Computed values

CdHg2Zn2Te5 (I-4m2) | r2SCAN meta-GGA | cell volume V: 650.8 Å³ | number of formula units Z: 2
Al4GeC2 (#164) | r2SCAN meta-GGA | unit cell volume (14 atoms): 213.1 Å³
Al7P6As (#8) | GFN1-xTB (tight binding) | unit-cell volume: 600.9 Å³ | number of formula units Z: 2 | volume per atom: 21.46 Å³
LaCuSnS3 (#11) | SevenNet-l3i5 (machine-learned potential) (remark: doubtful: it relaxed to a cell whose proportions differ from the given one's by over 8%) | unit cell volume (12 atoms): 293.6 Å³